Simulation summary

Crystal, Space group, Case, Method, Remark, Result, experiment
AgPd₄Y₅, #123, -, r2SCAN, -, unscreened free-carrier plasma energy ħω_p 5.57 eV; lowest plasmon energy 11.10 eV; Q_LSP (−ε′/ε″) at 633 nm 0.71; solar energy absorption of an opaque layer 39 %; T_lum (film thickness 10 nm) 51 %; hyperbolic window width 0.00 eV, -
RhSc₃C₄, #71, -, r2SCAN, -, second-order elastic constant C44 139 GPa; second-order elastic constant C55 115 GPa; second-order elastic constant C66 129 GPa, -
ZnSO4·7H2O, P212121, -, BEEF-vdW, -, enthalpy of formation -1.05 eV per atom, "formation enthalpy -3078.5 kJ/mol for ZnSO4(H2O)7 (goslarite, 298 K)"
GaAuPdZr, #216, -, r2SCAN, -, ε′(633 nm) -3.6; imaginary part of the dielectric function at 633 nm 17, -
YTaIr2Sb2, Pmn21, -, r2SCAN, -, hull distance 16 meV per atom; cohesive energy of the solid 6.11 eV per atom; D_calc 11.56 g/cm^3; formation enthalpy with spin-orbit coupling -0.863 eV per atom, -
Fm-3m Rb2O(111) on P3121 GeO2(10-10), -, -, r2SCAN+rVV10, -, closest atomic contact across the interface 1.74 Å; dipole-induced potential shift at the interface -4.16 eV, -
B2PAs, Cm, under +1.2% of biaxial strain in the (10-10) plane ({211} on the underlying cubic axes), HSE06, -, theoretical widest DOS gap near the Fermi level EF 1.601 eV; theoretical energy of the lowest unoccupied state relative to the highest occupied state 1.601 eV, -
Lu2NiMnO6, P21/c, at 300 K, r2SCAN+U, -, phonon frequency below which 50% of the heat is carried for a grain size of 100 nm 73 cm-1; phonon frequency below which 90% of the heat is carried for a grain size of 100 nm 262 cm-1, -
CaRhAl, Pbcm, -, r2SCAN, -, unscreened free-carrier plasma energy ħω_p 3.30 eV; minimum unscreened plasma energy over polarizations 2.12 eV; lowest plasmon energy 12.08 eV; Q_LSP (−ε′/ε″) at 633 nm 0.26; solar energy absorption of an opaque layer 43 %; T_lum (film thickness 10 nm) 32 %, -
Al₂MgBaSi, #44, -, WC, -, N(E) within ~0.2 eV of EF 0.316 states/eV per atom, -
BiSn₃Zn₄Ba₂, #115, -, r2SCAN, -, perceptual lightness L* 80; a* (CIELAB colour) -2; colour coordinate b* -1; CIELAB chroma 2, -
Co₂YGeP, #107, -, r2SCAN, -, unscreened free-carrier plasma energy ħω_p 4.51 eV; minimum unscreened plasma energy over polarizations 3.89 eV; lowest plasmon energy 18.55 eV; solar energy absorption of an opaque layer 50 %; T_lum (film thickness 10 nm) 37 %; hyperbolic window width 0.00 eV, -
Cs2MgVF6, Fm-3m, -, HSE06, -, theoretical minimum direct band gap 4.91 eV, -
rubidium polyphosphate, #114, temperature: 300, r2SCAN, -, lattice thermal conductivity along [001] at 300 K obtained by solving the BTE with r2SCAN force constants 0.48 W/m·K, -
In₂CaBa₂P₄, #12, T/K = 600, r2SCAN+rVV10, -, wavenumber below which vibrational modes carry 50% of the heat current 42 cm-1; wavenumber below which vibrational modes carry 90% of the heat current 118 cm-1, -
AlZr₆Mg, #123, -, PET-OMat-S (machine-learned potential), -, incompressibility 85 GPa, -
La2ScPt3Ge4, P-4m2, -, r2SCAN, -, ρλ figure of merit along the worst transport axis 53.7 ×10⁻¹⁶ Ω m², -
Co₄BaGe₆, #121, -, r2SCAN, -, electric field gradient (EFG) Vzz at barium nuclei 11.9 ×10²¹ V/m²; (Vxx − Vyy)/Vzz at the Ba site 0.00; absolute value of the nuclear quadrupole coupling constant of barium 67.6 MHz; highest-frequency Ba NQR line 33.8 MHz; electric field gradient (EFG) Vzz at cobalt nuclei 3.55 ×10²¹ V/m²; (Vxx − Vyy)/Vzz at the Co site 0.70, -
diamond cubic elemental silicon, #227, indium–iron complex (In(Si)–Feᵢ), r2SCAN, -, binding energy (energy cost of separating the pair) for (In(Si)-Feᵢ)⁰ formed from In(Si)⁻ + Feᵢ⁺ 0.67 eV, -
Na2SnCl4, Fmm2, -, r2SCAN+rVV10, -, theoretical minimum direct band gap 2.33 eV, -
MoTaO₅, #15, -, r2SCAN+U, -, electric field gradient (EFG) Vzz at tantalum nuclei 36.1 ×10²¹ V/m²; (Vxx − Vyy)/Vzz at the Ta site 0.41; absolute value of the nuclear quadrupole coupling constant of tantalum 2769 MHz; highest-frequency Ta NQR line 583 MHz; electric field gradient (EFG) Vzz at molybdenum nuclei 9.50 ×10²¹ V/m²; (Vxx − Vyy)/Vzz at the Mo site 0.36, -
BiTi₂CsTe, #107, "double counting: fixed, bands: r2scan, kelvin: 600", "r2SCAN+DMFT at 600 K with a fixed double counting, paramagnetic", -, DMFT-calculated electronic gap of the paramagnet 0.0 eV; largest persistent on-site moment along one axis in the paramagnetic DMFT solution 0.76 Bohr magnetons; maximum instantaneous local moment along a single axis (DMFT) 1.74 Bohr magnetons, -
layered double perovskite SnCuLa₂O₆, -, -, r2SCAN, -, hull distance 19 meV per atom; cohesive energy of the solid 5.82 eV per atom; D_calc 7.07 g/cm^3; formation enthalpy with spin-orbit coupling -2.610 eV per atom, -
NaLi2MoF6, R-3, -, r2SCAN, -, total magnetic moment per atom 0.30 μB per atom, -
Bi₃AgTe₅, #156, -, r2SCAN+rVV10, -, enthalpy of formation -0.22 eV per atom, -
SnCuRhMn, #216, -, r2SCAN, "metallic, and in good metals electrons carry most of the heat", bulk-to-shear modulus ratio 4.53; longitudinal speed of sound 4.52 km s⁻¹; sound velocity vT (shear mode) 1.87 km s⁻¹; mean acoustic wave velocity 2.11 km s⁻¹; ΘD 254 K; glass limit of κ_lat 0.75 W/m·K, -
RhCrCuSe₄, #74, -, PBEsol+DMFT at 600 K with a fixed double counting, -, "spectral weight on magnetic ions normalised to the total at the poorer edge of the DMFT energy gap, assigned 0 if there is no gap or a broad band sets it 0.00 %", -
C14 TaCo2, P63/mmc, +3% uniaxial strain along [11-20], SevenNet-l3i5 (machine-learned potential), -, strain energy Es 7.121 meV per atom; tension-positive uniaxial stress 5.968 GPa, -
Ag₂B₂SeTe₃, #5, "+3% biaxial strain in (001), no Poisson relaxation", r2SCAN, -, lowest optical phonon frequency at Γ (imaginary shown as negative) 28.55 cm-1; average high-frequency dielectric constant 9.731; isotropically averaged refractive index n(λ → ∞) 3.119, -
Pt₃Te₄, #164, spin-orbit: if heavy, "Ziman's formula (on r2SCAN's electron-phonon coupling, with PBEsol's spin-orbit correction)", -, (1/ρ)(dρ/dT) of the phonon-limited resistivity at 300 K in r2SCAN with any SOC correction 0.347 % per K, -
V₀.₅Lu₀.₅B₂, #191, random solid solution, r2SCAN, -, energy of mixing 48.1 meV per atom; symmetric Margules parameter W 0.577 eV per shared site; D_calc 8.00 g/cm^3; excess volume over the linear Vegard interpolation between end members -0.4 %, -
InGaZnO4, P2/m, "Hf on In's site next to a vacancy of Ga, an ordered alloy", HSE06, Hf_In–v_Ga(+2) can rearrange into a lower defect; the host may rearrange around Hf_In–v_Ga(+2); the host may rearrange around Hf_In–v_Ga(+1); Hf_In–v_Ga can rearrange into a lower defect, trap level Et − Ev (+/2+) 0.62 eV; trap depth Ec − Et (+/2+) 2.36 eV, -